formula & symmetry & method & ω_p [eV] & Fermi velocity v_F (rms) [×10⁵ m/s] & ρ_0 × λ [×10⁻¹⁶ Ω m²] \\
\hline
PtPS & P213 & DFT-r2SCAN & 2.67 & 4.03 & 30.3 \\